formula	space group	case	functional	remark	result	experiment
Hf–Al–O–N glass (19.2 at.% Hf, 18.5 at.% Al, 54.9 at.% O and 7.5 at.% N)	-	-	r2SCAN+rVV10	a learned potential made the glass	density 7.14 g/cm³	-
Ca₃SnTe₄	Pm3̄m	-	DFT (PBEsol)	-	density 4.959 g/cm³; mean distance to the nearest neighbour 3.154 Å; lattice constant a 6.307 Å; mean distance from Sn to its 6 nearest neighbours 3.154 Å; mean distance from Ca to its 6 nearest neighbours 3.154 Å	-
cubic barium stannate	Pm3̄m	-	r2SCAN meta-GGA	-	density 7.15 g/cm³; energy above competing phases -35 meV/atom; cohesive energy 5.20 eV/atom	density 7.24 g/cm³ (cubic, 298 K)
Li₂ZnSiTe₄	I4̄2m	-	r2SCAN+rVV10	-	density 4.52 g/cm³; energy above competing phases 29 meV/atom; cohesive energy 3.06 eV/atom	-
Mg₂WFe	P4/nmm	-	r2SCAN meta-GGA	-	density 6.59 g/cm³; energy above competing phases 57 meV/atom; cohesive energy 3.96 eV/atom; states at Fermi level 0.47 per eV per atom	-
Ti–Hf–Ta–O glass (20.4 at.% Ti, 9.9 at.% Hf, 2.6 at.% Ta and 67.1 at.% O)	-	-	r2SCAN+rVV10	a learned potential made the glass	density 5.97 g/cm³	-
AgSbTe	C2/m	-	r2SCANh	-	density 6.64 g/cm³; energy above competing phases 41 meV/atom	-
monoclinic lithium metatitanate	-	-	r2SCAN meta-GGA	-	density 3.46 g/cm³; energy above competing phases -56 meV/atom; cohesive energy 5.60 eV/atom	density 3.413 g/cm³ (β, ceramic, biphasic sample, nominal 20 mol% Li2TiO3 in Li4SiO4, XRD Rietveld refinement)
La₃Hf₄N₃	P1	-	r2SCAN meta-GGA	-	density 9.60 g/cm³; energy above competing phases 46 meV/atom; cohesive energy 6.30 eV/atom; states at Fermi level 0.45 per eV per atom	-
Li₃TmNi₈	R3m	-	r2SCAN meta-GGA	-	density 7.26 g/cm³; energy above competing phases 18 meV/atom; states at Fermi level 0.60 per eV per atom	-
YAsS₃	Cmc2₁	-	rev-vdW-DF2	-	density 3.66 g/cm³; energy above competing phases 79 meV/atom	-
TlAgTi₂V₂O₁₀	Pna2₁	-	r2SCAN+U	-	density 4.66 g/cm³; energy above competing phases 39 meV/atom	-
silver	C2/m	without spin polarization	r2SCAN+rVV10	-	density 9.65 g/cm³; cohesive energy 3.09 eV/atom; states at Fermi level 0.292 per eV per atom	Ag (Fm-3m): density 10490 kg/m³ (>99% pure), cohesive energy 68 kcal/mol (at 0 K)
EuMn₂O₅	Pbam	-	r2SCAN+U	-	density 6.25 g/cm³	density 6.32 g/cm³ (X-ray)
Sc₃AgAl	Cmcm	-	r2SCAN meta-GGA	-	density 4.27 g/cm³	-
LaPd5Sn2	I4/mmm	-	DFT (PBEsol)	-	density 10.50 g/cm³; mean distance to the nearest neighbour 2.870 Å; lattice constant a 6.916 Å; lattice constant c 6.007 Å; mean distance from Pd to its 12 nearest neighbours 2.990 Å; mean distance from La to its 12 nearest neighbours 2.990 Å	-